compound  space group  case  theory  remark  dissociative adsorption barrier of gas-phase H2O (r2SCAN) [eV]
orthorhombic Hf2MgN3  Pnma, no. 62  (010) face  r2SCAN  on (010), with the saddle 0.69 eV below the gas  0.00